First-principles data

r2SCAN meta-GGA run on CuAl15Sn8O32 (P1, #1) (remark: the magnetic order is undecided) finished: magnetic moment per atom = 0.04 Bohr magnetons per atom
r2SCAN+rVV10 with HSE06 band edges run on cubic CaSe (100)/trigonal SrZn2P2 (0001) heterointerface finished: valence band offset ΔE_v (positive if lower in SrZn2P2) = -0.90 eV, conduction band offset ΔE_c (positive if lower in SrZn2P2) = 0.51 eV
r2SCAN meta-GGA run on YSc3(BO3)4 (P-1, #2), absolute temperature 600 K finished: phonon frequency below which 50% of the heat is carried = 97 1/cm, phonon frequency below which 90% of the heat is carried = 283 1/cm
r2SCAN+rVV10 run on tetragonal AlInAs2 (100) [zincblende (110)] covered by cubic CdSe (110) finished: work of separation W_sep = 1.43 J/m2, shortest interfacial contact distance = 2.44 Å, potential step due to the interface dipole = -0.132 eV
BEEF-vdW run on Ga2AlSbAs2 (C222, #21) finished: DOS near E_F (about ±0.4 eV) = 0.379 states/eV per atom
r2SCAN meta-GGA run on ZrTc2 (P63/mmc, #194) finished: maximum phonon energy = 35 meV
r2SCAN shifted to the HSE06 gap run on Zn4B6O12Te (I-43m, #217) finished: RI (long-wavelength limit) = 1.85, ε_∞ = 3.41, refractive index at a wavelength of 589 nm = 1.87, Abbe value = 46, direct absorption edge (α = 1 μm⁻¹) = 6.06 eV, calculated absorption edge offset above E_g = 0.01 eV
r2SCAN+rVV10 run on cubic BaF2 (111) covered by face-centered cubic Pt (111) (remark: this method failed a lab check: work of separation) finished: work of separation W_sep = 0.61 J/m2
r2SCAN + SOC run on Ba2Bi2S5 (C2/m), electrons (remark: The undoped crystal's own electrons and holes change the coefficient by 10 μV/K or more up to 10¹⁸ per cm³ at 900 K, and the second set's often at heavier doping and lower temperature too. Those values hang on the gap, and on giving electrons and holes the same relaxation time. r2SCAN usually makes a gap too narrow. HSE06 gives these bands a gap of 1.28 eV) finished: thermoelectric power at 600 K and a carrier density of 1e+18 cm⁻³ = -605 μV/K, thermoelectric power at 600 K and a carrier density of 1e+19 cm⁻³ = -409 μV/K, thermoelectric power at 600 K and a carrier density of 1e+20 cm⁻³ = -230 μV/K, thermoelectric power at 600 K and a carrier density of 1e+21 cm⁻³ = -89 μV/K
r2SCAN+rVV10 run on trigonal Si3N4 (10-10) covered by hexagonal TaSi2 (10-10) finished: shortest interfacial contact distance = 1.74 Å, potential step due to the interface dipole = -0.19 eV
r2SCAN+rVV10 run on triclinic HfZrO4 (110) [baddeleyite (110)] covered by tetragonal Sn (110), fit 2 (remark: this method failed a lab check: work of separation) finished: work of separation W_sep = 0.808 J/m2
r2SCAN meta-GGA run on ScHf2Fe (Cmcm, #63) finished: bulk resistivity times mean free path along the axis where the product is largest = 53.3 ×10⁻¹⁶ Ω m²